Computed values

ZrTa5Pt2 [P-4m2] was studied in GGA-PBEsol, where its bulk elastic modulus equals 227 GPa.
Within r²SCAN+U, PbCuF4 [I4/mcm] is found to have a formation energy relative to the convex hull of 7 meV atom⁻¹, a mass per unit volume of 6.53 g/cm3 and a formation energy per atom including spin-orbit coupling of -2.166 eV per atom.